Calculated properties

derived from a search for surface states (r²SCAN) run on rhombohedral copper tantalum oxide (CuTaO3) (R-3c, No. 167) finished: surface-to-bulk band gap ratio (semilocal DFT) = 100 %